| compound | symmetry | functional | result |
|---|---|---|---|
| TiTaCN | R3m, no. 160 | DFT (PBE) | unit cell volume (hexagonal axes, 12 atoms) 126.2 Å³ |
| AgSn3Te4 | P2/c, no. 13 | r2SCAN+rVV10 | unit cell volume 470.1 Å³; number of atoms in the cell 16; volume per atom 29.38 Å³ |
| Pb3ZnS4 | P4/mmm, no. 123 | hybrid DFT (HSE06) | unit cell volume 198.0 Å³; number of formula units Z 1 |
| FeCoPd4Pt10 | C2/m, no. 12 | DFT (PBEsol) | unit cell volume 473.5 Å³; number of formula units Z 2 |